Simulation summary

| compound | symmetry | theory | result |
|---|---|---|---|
| CaMn(BO3)2 | R-3c | r²SCAN | unit cell volume (hexagonal axes, 60 atoms) 603.6 Å³; volume per atom 10.06 Å³ |
| PrPt6B2 | P6/mmm | r²SCAN | unit-cell volume 149.0 Å³; number of atoms in the cell 9; volume per atom 16.56 Å³ |
| Sn2Ge2SSe3 | Cm | HSE | unit cell volume (16 atoms) 397.0 Å³ |
| PbBiAuO2 | Cmcm | r2SCAN+rVV10 | unit-cell volume 381.0 Å³; number of formula units Z 4 |
| CsBiHf2S6 | Pnma | r2SCAN+rVV10 | unit cell volume (Z = 4) 1037 Å³ |
| Sc2SbAs | R-3m | DFT-LDA | unit-cell volume (hexagonal axes) 256.0 Å³; number of atoms in the cell 12; volume per atom 21.33 Å³ |
| Mg12SeS22 | P-3 | HSE | conventional cell volume 672.0 Å³; number of atoms in the cell 35 |
| Sc8Zr4Co2Ru3Al | Immm | r²SCAN | unit cell volume (Z = 2) 716.8 Å³ |
| K2CuBrCl6 | I4/mmm | MACE-MPA-0 (machine-learned potential) | volume of the conventional unit cell (20 atoms) 617.3 Å³; volume per atom 30.87 Å³ |
| CsRb3H4 | Pm-3m | PET-OMAD-S (machine-learned potential) | conventional cell volume 219.6 Å³; number of formula units Z 1 |
| CaZnSeTe | R3m | PET-OMat-S (machine-learned potential) | volume of the conventional unit cell (hexagonal axes, 12 atoms) 396.6 Å³ |
| Mo3GaSi5 | C2 | r²SCAN | unit cell volume (Z = 2) 244.8 Å³ |
| SnSi | R-3m | GFN1-xTB (tight binding) | volume of the unit cell (hexagonal axes) 318.0 Å³; number of formula units Z 6; volume per atom 26.50 Å³ |
| W2B3 | Imm2 | PET-MAD-S 1.6 (machine-learned potential) | unit-cell volume (10 atoms) 97.10 Å³; volume per atom 9.710 Å³ |
| WSiAs | P4/nmm | GGA-PBE | cell volume (Z = 2) 94.19 Å³; volume per atom 15.70 Å³ |
| NH4At | P-43m | r²SCAN | unit cell volume (Z = 1) 87.34 Å³ |
| K4TcO4 | C2/m | r²SCAN | unit-cell volume (Z = 2) 346.0 Å³ |
| WAl3N2 | Imm2 | GGA-PBEsol | unit cell volume 136.4 Å³; number of formula units Z 2 |
| Y2Sc3Cu2 | C2/m | r²SCAN | unit cell volume 321.3 Å³; number of formula units Z 2 |
| Al4S4BrClI2 | P1 | MACE-MPA-0+D3(BJ) (machine-learned potential) | volume of the conventional unit cell 344.7 Å³; number of formula units Z 1 |
| L12 NbRu3 | - | GGA-PBE | cell volume 59.31 Å³; number of atoms in the cell 4 |
| IrRh3Ni12 | Imm2 | r²SCAN | unit cell volume (32 atoms) 411.2 Å³; volume per atom 12.85 Å³ |
| Ag2Bi2O3 | P-1 | r2SCAN+rVV10 | cell volume 1227 Å³; number of formula units Z 10 |
| GdMoO4F | P2_1/c | r²SCAN | conventional cell volume (28 atoms) 404.9 Å³ |
| Pa2HfSiN2 | Pmmn | r²SCAN | unit cell volume (Z = 12) 1128 Å³ |
| Ga4As3Bi | P-43m | GFN1-xTB (tight binding) | conventional cell volume (Z = 1) 218.6 Å³ |
| Pb2LaS3 | P-3m1 | PET-OMat-S (machine-learned potential) | cell volume (Z = 1) 165.5 Å³ |
| RbY12Ge10Te2 | Cmmm | r²SCAN | cell volume (Z = 2) 1238 Å³ |
| ZrNbAl | P4/nmm | r²SCAN | conventional cell volume 116.2 Å³; number of atoms in the cell 6 |
| Mg6Zr2NbPb3 | C2/m | r²SCAN | conventional cell volume 514.7 Å³; number of formula units Z 2; volume per atom 21.44 Å³ |
| Ni3PdInBi | P3m1 | GGA-PBEsol | unit cell volume (Z = 1) 88.64 Å³ |
| CaMg6Zn2 | P-31m | r²SCAN | volume of the conventional unit cell 196.6 Å³; number of formula units Z 1; volume per atom 21.84 Å³ |